| compound | space group | functional | result |
|---|---|---|---|
| GaIn3Te4 | I422, No. 97 | r2SCAN meta-GGA | unit-cell volume 515.3 Å³; number of formula units Z 2 |
| Pb6BiSb2I3 | C2/m | r2SCAN+rVV10 | volume of the conventional unit cell 863.0 Å³; number of atoms in the cell 24 |
| Ca3GeS | Imma, No. 74 | PET-OMat-S+D3(BJ) (machine-learned potential) | cell volume 551.7 Å³; number of atoms in the cell 20 |
| SnBi4Te4 | C2/m, No. 12 | PET-OMat-S (machine-learned potential) | unit-cell volume (Z = 2) 645.3 Å³ |
| Sc8CAs3Se3 | R-3m, No. 166 | r2SCAN meta-GGA | unit cell volume (hexagonal axes, Z = 3) 940.1 Å³; volume per atom 20.89 Å³ |
| VNb4C2N3 | P-6m2, No. 187 | HSE06 hybrid DFT | conventional cell volume 104.7 Å³; number of atoms in the cell 10 |
| OsNbTiB2 | Pnnm, No. 58 | r2SCAN meta-GGA | cell volume 230.2 Å³; number of formula units Z 4; volume per atom 11.51 Å³ |
| Ga2EuAs2O7 | R32, No. 155 | r2SCAN meta-GGA | volume of the conventional unit cell (hexagonal axes, 36 atoms) 578.9 Å³ |
| Co4Mn3Al | Im-3m | r2SCAN meta-GGA | unit cell volume 182.3 Å³; number of atoms in the cell 16 |
| Sn7C | Pmm2, No. 25 | r2SCAN meta-GGA | unit cell volume 236.8 Å³; number of formula units Z 1 |
| BiPt2Pd | Imma, No. 74 | r2SCAN meta-GGA | volume of the unit cell (16 atoms) 286.4 Å³ |
| MgPbSeTe | R3m, No. 160 | DFT (PBE) | volume of the conventional unit cell (hexagonal axes, Z = 3) 337.9 Å³ |